## TaW$_7$ (Cmmm, No. 65)
WC results
remark: doubtful: it includes the strain energy of another functional's geometry
energy relative to the Immm phase: -0.55 meV per atom